DFT results

| formula | space group | method | result |
|---|---|---|---|
| LaYPt2 | Amm2 | r2SCAN | zz component of the La electric-field-gradient tensor in its principal axis system -2.37 ×10²¹ V/m²; absolute value of the nuclear quadrupole coupling constant of lanthanum 11.8 MHz; position of the highest-frequency peak in the lanthanum NQR spectrum 2.53 MHz; zz component of the Y electric-field-gradient tensor in its principal axis system 1.35 ×10²¹ V/m²; asymmetry parameter of the electric field gradient at Y 0.81 |
| Sc6TeSe3 | P21/m | r2SCAN | zz component of the Te electric-field-gradient tensor in its principal axis system 8.56 ×10²¹ V/m²; asymmetry parameter of the electric field gradient at Te 0.93 |
| orthorhombic Sc3AlC4 | Immm | r2SCAN | zz component of the Al electric-field-gradient tensor in its principal axis system 0.75 ×10²¹ V/m²; asymmetry parameter of the electric field gradient at Al 0.92; absolute value of the nuclear quadrupole coupling constant of aluminum 2.65 MHz; position of the highest-frequency peak in the aluminum NQR spectrum 0.710 MHz; zz component of the C electric-field-gradient tensor in its principal axis system -0.80 ×10²¹ V/m²; asymmetry parameter of the electric field gradient at C 0.07 |
| hexagonal barium zirconium selenide | P63/mmc | r2SCAN+rVV10 | zz component of the Ba electric-field-gradient tensor in its principal axis system 5.28 ×10²¹ V/m²; asymmetry parameter of the electric field gradient at Ba 0.00; absolute value of the nuclear quadrupole coupling constant of barium 30.1 MHz; position of the highest-frequency peak in the barium NQR spectrum 15.1 MHz; zz component of the Zr electric-field-gradient tensor in its principal axis system -5.48 ×10²¹ V/m²; asymmetry parameter of the electric field gradient at Zr 0.00 |
| orthorhombic Cs2LiGaBi2 | Ibam | r2SCAN+rVV10 | zz component of the Bi electric-field-gradient tensor in its principal axis system -49.1 ×10²¹ V/m²; asymmetry parameter of the electric field gradient at Bi 0.19; absolute value of the nuclear quadrupole coupling constant of bismuth 501 MHz; position of the highest-frequency peak in the bismuth NQR spectrum 83.2 MHz |
| tetragonal Y2MgPt3Si4 | P-4m2 | r2SCAN | zz component of the Y electric-field-gradient tensor in its principal axis system 3.91 ×10²¹ V/m²; asymmetry parameter of the electric field gradient at Y 0.10; zz component of the Mg electric-field-gradient tensor in its principal axis system -0.60 ×10²¹ V/m²; asymmetry parameter of the electric field gradient at Mg 0.00; absolute value of the nuclear quadrupole coupling constant of magnesium 2.88 MHz; position of the highest-frequency peak in the magnesium NQR spectrum 0.865 MHz |
| triclinic C6H6ClO2PSn | P-1 | r2SCAN+rVV10 | zz component of the Sn electric-field-gradient tensor in its principal axis system -22.3 ×10²¹ V/m²; asymmetry parameter of the electric field gradient at Sn 0.18; zz component of the P electric-field-gradient tensor in its principal axis system -2.39 ×10²¹ V/m²; asymmetry parameter of the electric field gradient at P 0.32; zz component of the Cl electric-field-gradient tensor in its principal axis system 9.59 ×10²¹ V/m²; asymmetry parameter of the electric field gradient at Cl 0.15 |
| orthorhombic RbCuPaSe3 | Cmcm | r2SCAN+rVV10 | zz component of the Rb electric-field-gradient tensor in its principal axis system -1.51 ×10²¹ V/m²; asymmetry parameter of the electric field gradient at Rb 0.74; absolute value of the nuclear quadrupole coupling constant of rubidium 4.86 MHz; position of the highest-frequency peak in the rubidium NQR spectrum 2.65 MHz; zz component of the Cu electric-field-gradient tensor in its principal axis system 0.31 ×10²¹ V/m²; asymmetry parameter of the electric field gradient at Cu 0.23 |
| monoclinic CsCaAsO4 | P21/m | r2SCAN | zz component of the Cs electric-field-gradient tensor in its principal axis system -8.40 ×10²¹ V/m²; asymmetry parameter of the electric field gradient at Cs 0.83; absolute value of the nuclear quadrupole coupling constant of cesium 0.697 MHz; position of the highest-frequency peak in the cesium NQR spectrum 0.138 MHz; zz component of the Ca electric-field-gradient tensor in its principal axis system -1.64 ×10²¹ V/m²; asymmetry parameter of the electric field gradient at Ca 0.64 |
| tetragonal Ir2AuGa2 | P4/mbm | r2SCAN | zz component of the Ga electric-field-gradient tensor in its principal axis system -7.23 ×10²¹ V/m²; asymmetry parameter of the electric field gradient at Ga 0.84; absolute value of the nuclear quadrupole coupling constant of gallium 29.9 MHz; position of the highest-frequency peak in the gallium NQR spectrum 16.6 MHz |
| FrClF3 | I4/mmm | r2SCAN | zz component of the Fr electric-field-gradient tensor in its principal axis system 1.52 ×10²¹ V/m²; asymmetry parameter of the electric field gradient at Fr 0.00 |
| orthorhombic Ti4VRu3 | Pmmm | r2SCAN | zz component of the V electric-field-gradient tensor in its principal axis system -2.40 ×10²¹ V/m²; asymmetry parameter of the electric field gradient at V 0.23; absolute value of the nuclear quadrupole coupling constant of vanadium 3.02 MHz; position of the highest-frequency peak in the vanadium NQR spectrum 0.643 MHz |
| cubic KBa4B3N6 | Im-3m | r2SCAN | zz component of the K electric-field-gradient tensor in its principal axis system 0.00 ×10²¹ V/m²; zz component of the Ba electric-field-gradient tensor in its principal axis system -6.76 ×10²¹ V/m²; asymmetry parameter of the electric field gradient at Ba 0.00; absolute value of the nuclear quadrupole coupling constant of barium 38.5 MHz; position of the highest-frequency peak in the barium NQR spectrum 19.3 MHz; zz component of the B electric-field-gradient tensor in its principal axis system -3.55 ×10²¹ V/m² |
| tetragonal MgVRh | P4/nmm | r2SCAN | zz component of the Mg electric-field-gradient tensor in its principal axis system 0.37 ×10²¹ V/m²; asymmetry parameter of the electric field gradient at Mg 0.00; absolute value of the nuclear quadrupole coupling constant of magnesium 1.78 MHz; position of the highest-frequency peak in the magnesium NQR spectrum 0.535 MHz; zz component of the V electric-field-gradient tensor in its principal axis system 0.11 ×10²¹ V/m²; asymmetry parameter of the electric field gradient at V 0.00 |
| h-LuFeO3 | P63cm | r2SCAN+U | zz component of the Fe electric-field-gradient tensor in its principal axis system -10.2 ×10²¹ V/m²; asymmetry parameter of the electric field gradient at Fe 0.19 |
| orthorhombic Cr2Rh3Pt3 | Pmmm | r2SCAN | zz component of the Cr electric-field-gradient tensor in its principal axis system -0.28 ×10²¹ V/m²; asymmetry parameter of the electric field gradient at Cr 0.95; absolute value of the nuclear quadrupole coupling constant of chromium 1.00 MHz; position of the highest-frequency peak in the chromium NQR spectrum 0.572 MHz |
| hexagonal BaGeSi3O9 | P-6c2 | r2SCAN | zz component of the Ba electric-field-gradient tensor in its principal axis system 16.9 ×10²¹ V/m²; asymmetry parameter of the electric field gradient at Ba 0.00; absolute value of the nuclear quadrupole coupling constant of barium 96.4 MHz; position of the highest-frequency peak in the barium NQR spectrum 48.2 MHz; zz component of the Ge electric-field-gradient tensor in its principal axis system -0.85 ×10²¹ V/m²; asymmetry parameter of the electric field gradient at Ge 0.00 |
| tetragonal Sc2Zn2Ga | P4/mbm | r2SCAN | zz component of the Sc electric-field-gradient tensor in its principal axis system -3.79 ×10²¹ V/m²; asymmetry parameter of the electric field gradient at Sc 0.22; absolute value of the nuclear quadrupole coupling constant of scandium 20.2 MHz; position of the highest-frequency peak in the scandium NQR spectrum 4.30 MHz; zz component of the Zn electric-field-gradient tensor in its principal axis system -5.19 ×10²¹ V/m²; asymmetry parameter of the electric field gradient at Zn 0.41 |
| monoclinic Y2Co2GeSiC | Cm | r2SCAN | zz component of the Ge electric-field-gradient tensor in its principal axis system 8.76 ×10²¹ V/m²; asymmetry parameter of the electric field gradient at Ge 0.11; absolute value of the nuclear quadrupole coupling constant of germanium 41.5 MHz; position of the highest-frequency peak in the germanium NQR spectrum 6.91 MHz; zz component of the Si electric-field-gradient tensor in its principal axis system 4.13 ×10²¹ V/m²; asymmetry parameter of the electric field gradient at Si 0.12 |
| cubic PuB12 (plutonium dodecaboride) | Fm-3m | r2SCAN | zz component of the B electric-field-gradient tensor in its principal axis system 0.99 ×10²¹ V/m²; asymmetry parameter of the electric field gradient at B 0.97; absolute value of the nuclear quadrupole coupling constant of boron 0.968 MHz; position of the highest-frequency peak in the boron NQR spectrum 0.555 MHz |
| tetragonal Y2PtCu3Al4 | P-4m2 | r2SCAN | zz component of the Y electric-field-gradient tensor in its principal axis system 2.16 ×10²¹ V/m²; asymmetry parameter of the electric field gradient at Y 0.26 |
| monoclinic C2H12Fe2N2O10P2 | P21/c | r2SCAN+U+rVV10 | zz component of the C electric-field-gradient tensor in its principal axis system 3.34 ×10²¹ V/m²; asymmetry parameter of the electric field gradient at C 0.39; zz component of the P electric-field-gradient tensor in its principal axis system 2.73 ×10²¹ V/m²; asymmetry parameter of the electric field gradient at P 0.97 |
| Fe6Ge2C | P4/mmm | r2SCAN | zz component of the Ge electric-field-gradient tensor in its principal axis system 1.76 ×10²¹ V/m²; asymmetry parameter of the electric field gradient at Ge 0.00; absolute value of the nuclear quadrupole coupling constant of germanium 8.35 MHz; position of the highest-frequency peak in the germanium NQR spectrum 1.39 MHz; zz component of the C electric-field-gradient tensor in its principal axis system -0.46 ×10²¹ V/m²; asymmetry parameter of the electric field gradient at C 0.00 |
| orthorhombic LaRhZn2 | Pmmn | r2SCAN | zz component of the La electric-field-gradient tensor in its principal axis system 11.8 ×10²¹ V/m²; asymmetry parameter of the electric field gradient at La 0.16; absolute value of the nuclear quadrupole coupling constant of lanthanum 58.9 MHz; position of the highest-frequency peak in the lanthanum NQR spectrum 12.6 MHz; zz component of the Rh electric-field-gradient tensor in its principal axis system 12.1 ×10²¹ V/m²; asymmetry parameter of the electric field gradient at Rh 0.75 |
| ScZnIn | P63/mmc | r2SCAN | zz component of the Zn electric-field-gradient tensor in its principal axis system 3.38 ×10²¹ V/m²; asymmetry parameter of the electric field gradient at Zn 0.03; absolute value of the nuclear quadrupole coupling constant of zinc 9.97 MHz; position of the highest-frequency peak in the zinc NQR spectrum 2.99 MHz; zz component of the In electric-field-gradient tensor in its principal axis system 12.4 ×10²¹ V/m²; asymmetry parameter of the electric field gradient at In 0.01 |
| α-cesium fluorosulfite | - | r2SCAN | zz component of the Cs electric-field-gradient tensor in its principal axis system 1.47 ×10²¹ V/m²; asymmetry parameter of the electric field gradient at Cs 0.18; absolute value of the nuclear quadrupole coupling constant of cesium 0.122 MHz; position of the highest-frequency peak in the cesium NQR spectrum 0.026 MHz; zz component of the S electric-field-gradient tensor in its principal axis system -21.2 ×10²¹ V/m²; asymmetry parameter of the electric field gradient at S 0.74 |
| Gd6BCl12 | R-3 | r2SCAN+rVV10 | zz component of the Gd electric-field-gradient tensor in its principal axis system -6.73 ×10²¹ V/m²; asymmetry parameter of the electric field gradient at Gd 0.69; absolute value of the nuclear quadrupole coupling constant of gadolinium 207 MHz; position of the highest-frequency peak in the gadolinium NQR spectrum 111 MHz; zz component of the B electric-field-gradient tensor in its principal axis system -0.023 ×10²¹ V/m²; asymmetry parameter of the electric field gradient at B 0.00 |
| orthorhombic Fe6NiRh5 | Immm | r2SCAN | zz component of the Ni electric-field-gradient tensor in its principal axis system 1.95 ×10²¹ V/m²; asymmetry parameter of the electric field gradient at Ni 0.01; absolute value of the nuclear quadrupole coupling constant of nickel 7.63 MHz; position of the highest-frequency peak in the nickel NQR spectrum 3.82 MHz |
| tetragonal Ce2Sb | I4/mmm | r2SCAN+rVV10 | zz component of the Sb electric-field-gradient tensor in its principal axis system 2.00 ×10²¹ V/m²; asymmetry parameter of the electric field gradient at Sb 0.00; absolute value of the nuclear quadrupole coupling constant of antimony 26.3 MHz; position of the highest-frequency peak in the antimony NQR spectrum 7.89 MHz |
| monoclinic C8H10CdCl2N4 | Pc | r2SCAN+rVV10 | zz component of the Cd electric-field-gradient tensor in its principal axis system 5.51 ×10²¹ V/m²; asymmetry parameter of the electric field gradient at Cd 0.60 |
| NbCrAlC | P63mc | r2SCAN | zz component of the Nb electric-field-gradient tensor in its principal axis system 5.19 ×10²¹ V/m²; asymmetry parameter of the electric field gradient at Nb 0.18; absolute value of the nuclear quadrupole coupling constant of niobium 40.2 MHz; position of the highest-frequency peak in the niobium NQR spectrum 6.68 MHz; zz component of the Cr electric-field-gradient tensor in its principal axis system 1.71 ×10²¹ V/m²; asymmetry parameter of the electric field gradient at Cr 0.39 |
| tetragonal Ba2Pt3AgIn4 | P-4m2 | r2SCAN | zz component of the Ba electric-field-gradient tensor in its principal axis system -1.74 ×10²¹ V/m²; asymmetry parameter of the electric field gradient at Ba 0.32; absolute value of the nuclear quadrupole coupling constant of barium 9.92 MHz; position of the highest-frequency peak in the barium NQR spectrum 5.04 MHz; zz component of the Ag electric-field-gradient tensor in its principal axis system 9.95 ×10²¹ V/m²; asymmetry parameter of the electric field gradient at Ag 0.00 |